| compound | symmetry | system | method | remark | result |
|---|---|---|---|---|---|
| Ga(IO3)3 (gallium iodate) | P63 | Cl_O defect, 6c site (0.05, 0.22, 0.89) | r2SCAN with HSE06 band edges | - | zero phonon line (hole capture at charge 0) 2.86 eV; relaxation energy (hole capture at charge 0) 1.45 eV; mean phonon energy (hole capture at charge 0) 35 meV; lower bound on the Huang Rhys factor (hole capture at charge 0) 40.9; classical barrier to nonradiative capture (hole capture at charge 0) 0.34 eV; emission peak if radiative (hole capture at charge 0) 1.41 eV |
| Cd2SnGeP4 | I-4 | vanadium-for-Sn substitution | r2SCAN with HSE06 band edges | - | zero phonon line (hole capture at charge -1) 0.72 eV; relaxation energy (hole capture at charge -1) 0.10 eV; emission peak if radiative (hole capture at charge -1) 0.61 eV; emission width at 300 K (hole capture at charge -1) 0.17 eV |
| KInBr3 | P-3 | V_Br defect, 6g site at (0.09, 0.39, 0.12) | r2SCAN+rVV10 with HSE06 band edges | - | zero phonon line (hole capture at charge -1) 2.20 eV; relaxation energy (hole capture at charge -1) 0.90 eV; mean phonon energy (hole capture at charge -1) 13 meV; lower bound on the Huang Rhys factor (hole capture at charge -1) 68.8; classical barrier to nonradiative capture (hole capture at charge -1) 0.47 eV; emission peak if radiative (hole capture at charge -1) 1.30 eV |
| AgZn2AlTe4 | I-42m | Si_Al defect | r2SCAN+rVV10 with HSE06 band edges | further charges may be stable | zero phonon line (hole capture at charge -1) 1.51 eV; relaxation energy (hole capture at charge -1) 0.93 eV; emission peak if radiative (hole capture at charge -1) 0.57 eV; emission width at 300 K (hole capture at charge -1) 0.52 eV |
| Ra2In2O5 | Ima2 | Ra_In defect, at (0.25, 0.56, 0.02) on the 4b Wyckoff position | r2SCAN with HSE06 band edges | further charges may be stable | zero phonon line (electron capture at charge 0) 0.70 eV; relaxation energy (electron capture at charge 0) 0.91 eV; mean phonon energy (electron capture at charge 0) 36 meV; lower bound on the Huang Rhys factor (electron capture at charge 0) 24.9; classical barrier to nonradiative capture (electron capture at charge 0) 0.01 eV |
| chalcopyrite cadmium silicon arsenide | I-42d | Si_As defect | r2SCAN with HSE06 band edges | - | zero phonon line (electron capture at charge 0) 1.06 eV; relaxation energy (electron capture at charge 0) 0.12 eV; mean phonon energy (electron capture at charge 0) 31 meV; lower bound on the Huang Rhys factor (electron capture at charge 0) 4.0; classical barrier to nonradiative capture (electron capture at charge 0) 1.80 eV; emission peak if radiative (electron capture at charge 0) 0.94 eV |
| double perovskite Ba2CaTeO6 | - | V_O defect | r2SCAN with HSE06 band edges | further charges may be stable | zero phonon line (electron capture at charge +1) 2.86 eV; relaxation energy (electron capture at charge +1) 1.34 eV; mean phonon energy (electron capture at charge +1) 59 meV; lower bound on the Huang Rhys factor (electron capture at charge +1) 22.8; classical barrier to nonradiative capture (electron capture at charge +1) 0.44 eV; emission peak if radiative (electron capture at charge +1) 1.53 eV |
| cubic diamond (carbon) | - | N_i defect | r2SCAN with HSE06 band edges | - | zero phonon line (hole capture at charge -1) 4.06 eV; relaxation energy (hole capture at charge -1) 0.08 eV; mean phonon energy (hole capture at charge -1) 120 meV; lower bound on the Huang Rhys factor (hole capture at charge -1) 0.7; classical barrier to nonradiative capture (hole capture at charge -1) 47.04 eV; emission peak if radiative (hole capture at charge -1) 3.98 eV |
| tetragonal lanthanum niobate | - | Zr_La defect | r2SCAN with HSE06 band edges | further charges may be stable | zero phonon line (hole capture at charge 0) 4.63 eV; relaxation energy (hole capture at charge 0) 0.89 eV; mean phonon energy (hole capture at charge 0) 78 meV; lower bound on the Huang Rhys factor (hole capture at charge 0) 11.3; classical barrier to nonradiative capture (hole capture at charge 0) 3.96 eV; emission peak if radiative (hole capture at charge 0) 3.75 eV |
| half-Heusler hafnium nickel tin | - | N_Sn defect | r2SCAN with HSE06 band edges | further charges may be stable | zero phonon line (electron capture at charge 0) 0.25 eV; relaxation energy (electron capture at charge 0) 0.10 eV |
| SiSe2 (silicon diselenide) | P21/c | Si_Se defect, Wyckoff position 4e at (0.16, 0.03, 0.2) | r2SCAN+rVV10 with HSE06 band edges | - | zero phonon line (hole capture at charge -1) 2.06 eV; relaxation energy (hole capture at charge -1) 0.57 eV; mean phonon energy (hole capture at charge -1) 26 meV; classical barrier to nonradiative capture (hole capture at charge -1) 0.99 eV; emission peak if radiative (hole capture at charge -1) 1.50 eV; emission width at 300 K (hole capture at charge -1) 0.42 eV |
| wurtzite aluminum nitride | P63mc | Cr_Al defect | r2SCAN with HSE06 band edges | - | zero phonon line (hole capture at charge 0) 2.90 eV; relaxation energy (hole capture at charge 0) 0.76 eV; mean phonon energy (hole capture at charge 0) 83 meV; lower bound on the Huang Rhys factor (hole capture at charge 0) 9.2; classical barrier to nonradiative capture (hole capture at charge 0) 1.49 eV; emission peak if radiative (hole capture at charge 0) 2.13 eV |
| Cu3VTe3S | R3m | vanadium-on-Cu antisite defect | r2SCAN with HSE06 band edges | - | zero phonon line (electron capture at charge +1) 0.78 eV; relaxation energy (electron capture at charge +1) 0.08 eV; emission peak if radiative (electron capture at charge +1) 0.70 eV; emission width at 300 K (electron capture at charge +1) 0.15 eV |
| Ba5Pt2O9 | P321 | interstitial H | r2SCAN with HSE06 band edges | - | zero phonon line (hole capture at charge 0) 2.10 eV; classical barrier to nonradiative capture (hole capture at charge 0) 0.09 eV |
| Mg2C | Fm-3m | B on C's site | r2SCAN with HSE06 band edges | - | zero phonon line (hole capture at charge -1) 0.75 eV; relaxation energy (hole capture at charge -1) 0.25 eV; mean phonon energy (hole capture at charge -1) 50 meV; lower bound on the Huang Rhys factor (hole capture at charge -1) 5.0; classical barrier to nonradiative capture (hole capture at charge -1) 0.25 eV; emission peak if radiative (hole capture at charge -1) 0.50 eV |
| BaGa(BO3)F2 | P63/m | V_Ba defect | r2SCAN with HSE06 band edges | - | zero phonon line (electron capture at charge -1) 5.16 eV; relaxation energy (electron capture at charge -1) 1.47 eV; mean phonon energy (electron capture at charge -1) 86 meV; lower bound on the Huang Rhys factor (electron capture at charge -1) 17.1; classical barrier to nonradiative capture (electron capture at charge -1) 2.31 eV; emission peak if radiative (electron capture at charge -1) 3.69 eV |